Simulation summary

r2SCAN predicts that Cu7Ag in C2/m, monoclinic has a states at the Fermi level per eV per atom of its element (Cu 3d) of 0.10 and a states at the Fermi level per eV per atom of its element (Ag 4d) of 0.054. r2SCAN gives Mn2Au8Al in C2/m, monoclinic a states at the Fermi level per eV per atom of its element (Mn 3d) of 0.27, a states at the Fermi level per eV per atom of its element (Au 5d) of 0.065 and a states at the Fermi level per eV per atom of its element (Al 3p) of 0.36. r2SCAN predicts that HfTi2Zn3 in P-3m1, trigonal has a states at the Fermi level per eV per atom of its element (Hf 5d) of 0.27, a states at the Fermi level per eV per atom of its element (Ti 3d) of 0.48 and a states at the Fermi level per eV per atom of its element (Zn 3d) of 0.006. r2SCAN predicts that La2Ni2Ga in P4/mbm, tetragonal has a states at the Fermi level per eV per atom of its element (La 5d) of 0.63, a states at the Fermi level per eV per atom of its element (La 4f) of 0.10, a states at the Fermi level per eV per atom of its element (Ni 3d) of 0.40, a states at the Fermi level per eV per atom of its element (Ga 4s) of 0.039 and a states at the Fermi level per eV per atom of its element (Ga 4p) of 0.67.